Calculated properties

the study of adsorption in HSE06+D4 (starting from r²SCAN's structures) gives the (110) surface of CuHg2InS4 (Pmn21) (remark: at this coverage) an adsorption energy of hydrogen from HSE06 with the D4 dispersion correction of 1.32 eV.
the study of adsorption in HSE06+D4 (starting from r²SCAN's structures) gives Zr$_{2}$O (110) (Pbcn, orthorhombic) an adsorption energy of hydrogen from HSE06 with the D4 dispersion correction of -0.94 eV.